Calculated properties

VRuPdAu (Pmmm, no. 47) by PBEsol+DMFT → Sommerfeld constant 16.404 mJ/(mol K²)
(100) BaPd2Sb2 surface (P4/nmm, no. 129), 4.7-Å-thick slab by PBEsol+DMFT → Sommerfeld constant 6.035 mJ/(mol K²)
(110) V2FeNiSn2 surface (I-42d, no. 122), 6.1-Å-thick slab by PBEsol+DMFT → Sommerfeld constant 51.618 mJ/(mol K²)
Pd3AgAuSn (Pm, no. 6) by PBEsol+DMFT → Sommerfeld constant 2.958 mJ/(mol K²)
Pd5Sn (R32, no. 155) by PBEsol+DMFT → Sommerfeld constant 6.150 mJ/(mol K²)
Ti2Al2C3 (C2/m, no. 12) by PBEsol+DMFT → Sommerfeld constant 6.489 mJ/(mol K²)
WTiMo2Te8 (Pmm2, no. 25) by PBEsol+DMFT → Sommerfeld constant 12.44 mJ/(mol K²)
Mg5TiGa2 (C222, no. 21) by PBEsol+DMFT → Sommerfeld constant 20.592 mJ/(mol K²)
V2N (I41/amd) by PBEsol+DMFT → Sommerfeld constant 9.462 mJ/(mol K²)
CoPd3 (R-3m, no. 166) by PBEsol+DMFT → Sommerfeld constant 98.92 mJ/(mol K²)
ZrNiGe (Pnma, no. 62) by PBEsol+DMFT → Sommerfeld constant 1.782 mJ/(mol K²)
Pd2NiSi4 (C2/m), -1.6% uniaxial strain along [100] by PBEsol+DMFT → Sommerfeld constant 5.607 mJ/(mol K²)
Co4Ni4N (Pmm2, no. 25), 2/2 SL by PBEsol+DMFT → Sommerfeld constant 140.94 mJ/(mol K²)
ordered Hf2.5Ti1.5W3 (Pm, no. 6) by PBEsol+DMFT → Sommerfeld constant 21.714 mJ/(mol K²)
RhPt (R-3m, no. 166) by PBEsol+DMFT → Sommerfeld constant 9.250 mJ/(mol K²)
Sc4Ru3Si (P4/mmm, no. 123) by PBEsol+DMFT → Sommerfeld constant 11.072 mJ/(mol K²)